1. hcp Li (space group P63/mmc): DFT-PBE conventional cell volume 39.56 Å³, number of atoms in the cell 2